Calculated properties

formula  space group  method  result
Rb₃Ba₂BiI₄  P6₃/mmc  r²SCAN  conventional cell volume 993.8 Å³; number of formula units Z 2
HfSiCSn  P3m1  GGA-PBEsol  volume of the unit cell 73.48 Å³; number of atoms in the cell 4
BaCuSn  P6̄m2  GGA-PBEsol  volume of the conventional unit cell 86.79 Å³; number of formula units Z 1
TaIrCu₄  F4̄3m  GGA-PBEsol  cell volume (24 atoms) 298.0 Å³
Sn₄P₃ (tetratin triphosphide)  R3̄m  LDA  cell volume (hexagonal axes) 463.4 Å³; number of atoms in the cell 21
CoGe2  I4/mmm  HSE  cell volume V 82.16 Å³; number of atoms in the cell 6
LiMgAlH₆  R3  r²SCAN  volume of the conventional unit cell (hexagonal axes, 27 atoms) 250.0 Å³
tetragonal BiOBr  P4/nmm  HSE  cell volume 137.6 Å³; number of atoms in the cell 6; volume per atom 22.93 Å³